DFT results

Formula; Space group; Method; Result
Si2Te3; P-31m; rev-vdW-DF2; cell volume V (Z = 2) 280.9 Å³
Ba3In2Bi4; C2/m; PET-OMAD-S (machine-learned potential); "cell volume V 671.6 Å³; number of atoms in the cell 18"
Fe2CoNi; P4/mmm; PBEsol; "cell volume V (Z = 1) 43.99 Å³; volume per atom 11.00 Å³"
Ca3GaAlSi2; Imm2; r2SCAN; "cell volume V 335.4 Å³; number of atoms in the cell 14; volume per atom 23.96 Å³"
Ag16Zn8FeSn7Te8S24; Cm; r2SCAN+rVV10; "cell volume V 3091 Å³; number of atoms in the cell 128; volume per atom 24.15 Å³"
MgCuPdAu; Pmmm; PBEsol; cell volume V (4 atoms) 58.61 Å³
Ba2TmCu3O6; P4/mmm; r2SCAN; "cell volume V 174.1 Å³; number of formula units Z 1"
CdGa4P4S; R3m; r2SCAN; "cell volume V (hexagonal axes, Z = 3) 633.3 Å³; volume per atom 21.11 Å³"